Calculated properties

According to rVV10, monoclinic Hf1 S8 Ta2 V1 (space group #10) (remark: another spin order may be lower) has a net moment per formula unit of 1.80 μB.
At the r2SCAN level, rhombohedral Br1 Rb3 S1 (space group #161) shows a net moment per formula unit of 0.00 μB.
At the r2SCAN+rVV10 level, monoclinic SbC2N2H5F6 (space group #14) shows a net moment per formula unit of 0.00 μB.
At the r2SCAN+rVV10 level, GeAs2Se4 (space group R-3m) shows a net moment per formula unit of 0.00 μB.